First-principles data

Compound; Symmetry; Theory; Bulk modulus [GPa]
rhombohedral ordered Mg₀.₂Cd₀.₄Zn₀.₄S; R3m; PBEsol; 65
rhombohedral FeTi; R3̄m; PBEsol; 211
Ca4Mg3H14; P-62m; r2SCAN; 50
tetragonal TiCrAg; P4/nmm; r2SCAN; 109